Simulation summary

* Bi2Ta3S6 (P-62m): r2SCAN meta-GGA v_F (rms) 4.33 10⁵ m/s, intermediate-to-minimum plasma frequency ratio 1.0
* LiWO3 (Pm-3m): r2SCAN meta-GGA v_F (rms) 8.24 10⁵ m/s